DFT results

Zn2SbV3O8 (space group #166) by optPBE-vdW (remark: not the ground state) -> unit cell volume (hexagonal axes, Z = 3) 493.9 Å³, volume per atom 11.76 Å³
SrGaInS4 (space group #125) by r2SCAN+rVV10 -> unit cell volume 339.8 Å³, number of formula units Z 2, volume per atom 24.27 Å³
CSiO4 (space group P-6m2) by PET-OMat-S (machine-learned potential) -> unit cell volume (Z = 2) 162.6 Å³
CsAgF2 (space group I4/mcm) by DFT (r2SCAN) -> unit cell volume 348.2 Å³, number of atoms in the cell 16
Ca6PtAs2 (space group P-62m) by r2SCAN+rVV10 -> unit cell volume 236.7 Å³, number of atoms in the cell 9
NaAuBr2 (space group R-3m) by PET-OMat-S (machine-learned potential) -> unit cell volume (hexagonal axes) 313.9 Å³, number of atoms in the cell 12, volume per atom 26.16 Å³
LiLaSnP2 (space group #62) by DFT (r2SCAN) -> unit cell volume 489.4 Å³, number of atoms in the cell 20
KHBr2 (space group R-3m) by hybrid DFT (HSE06) -> unit cell volume (hexagonal axes) 449.0 Å³, number of formula units Z 3, volume per atom 37.41 Å³
Co2H (space group #164) by DFT (r2SCAN) -> unit cell volume 23.19 Å³, number of formula units Z 1
Mo3N2H (space group P63/mmc) by DFT (r2SCAN) -> unit cell volume (Z = 2) 114.5 Å³
CsMoSeO6 (space group #149) by MACE-MPA-0 (machine-learned potential) -> unit cell volume 161.6 Å³, number of atoms in the cell 9, volume per atom 17.96 Å³
Na2MgZn (space group P63/mmc) by PET-MAD-S 1.6 (machine-learned potential) -> unit cell volume 202.5 Å³, number of atoms in the cell 8, volume per atom 25.31 Å³
NbAl (space group #123) by PET-OMat-S (machine-learned potential) -> unit cell volume 33.98 Å³, number of formula units Z 1
ThAu2TlAl (space group #129) by DFT (r2SCAN) -> unit cell volume (Z = 2) 222.0 Å³
WN (space group Pm-3m) by DFT (PBEsol) -> unit cell volume (Z = 3) 68.55 Å³, volume per atom 11.42 Å³
LaNi2Ge2 (space group #139) by rVV10 -> unit cell volume (Z = 2) 181.8 Å³, volume per atom 18.18 Å³
Ti2TaNbAu2N2 (space group #11) by DFT (r2SCAN) -> unit cell volume 224.2 Å³, number of formula units Z 2, volume per atom 14.01 Å³
NaCuF3 (sodium trifluorocuprate) (space group #2) by DFT (r2SCAN) -> unit cell volume (20 atoms) 233.4 Å³, volume per atom 11.67 Å³
NaLiSeO4 (space group I-4) by MS-B86bl -> unit cell volume 223.1 Å³, number of formula units Z 2, volume per atom 15.93 Å³
MgBe7C4 (space group #215) by PET-MAD-S 1.6 (machine-learned potential) -> unit cell volume 90.59 Å³, number of formula units Z 1, volume per atom 7.550 Å³
Cu3Ge2Sb5 (space group #123) by r2SCAN+rVV10 -> unit cell volume 227.7 Å³, number of formula units Z 1
ZrTiAg (space group I4mm) by DFT (r2SCAN) -> unit cell volume (6 atoms) 114.9 Å³
Ba2CdAs2 (space group Pnma) by DFT (r2SCAN) -> unit cell volume 667.0 Å³, number of atoms in the cell 20
Ca10Ge16B6O51 (space group #32) by HSE06+D3 -> unit cell volume 1844 Å³, number of formula units Z 2, volume per atom 11.11 Å³
PdSn3 (space group #64) by SevenNet-0 (machine-learned potential) -> unit cell volume (32 atoms) 761.7 Å³
SrCaMn(PO4)2 (space group #2) by r2SCAN+U -> unit cell volume (Z = 2) 335.1 Å³, volume per atom 12.89 Å³
BaIrO3 (space group P63/mmc) by DFT (r2SCAN) -> unit cell volume (10 atoms) 146.0 Å³, volume per atom 14.60 Å³
Pt2Ga3 (space group #164) by PW91 -> unit cell volume (5 atoms) 85.21 Å³
AuZrAsO5 (space group C2/c) by vdW-DF3-opt1 -> unit cell volume (Z = 4) 473.2 Å³
Ag2Ni3Zn (space group #123) by r2SCAN+rVV10 -> unit cell volume 76.94 Å³, number of formula units Z 1
CsRb2VTe4 (space group Cmc21) by r2SCAN+rVV10 -> unit cell volume (32 atoms) 1361 Å³
Rh2O3 (space group Pbcn) by DFT (r2SCAN) -> unit cell volume 203.0 Å³, number of formula units Z 4, volume per atom 10.15 Å³